DFT results

Q: What does DD-RSH-CAM with spin-orbit coupling give for monoclinic As₃O₁₂Rb₃Y₂ (space group C2, no. 5)?
A: The computed minimum direct energy gap less the fundamental gap with the dielectric-dependent range-separated hybrid DD-RSH-CAM is 0.07 eV.

Task: estimate the DD-RSH-CAM result for tetragonal BO₄V (space group I4̄, no. 82).
Answer: computed minimum direct energy gap less the fundamental gap with the dielectric-dependent range-separated hybrid DD-RSH-CAM 0.00 eV

Task: estimate the DD-RSH-CAM result for triclinic Al₃Na₇O₈ (space group P1̄, no. 2).
Answer: computed minimum direct energy gap less the fundamental gap with the dielectric-dependent range-separated hybrid DD-RSH-CAM 0.03 eV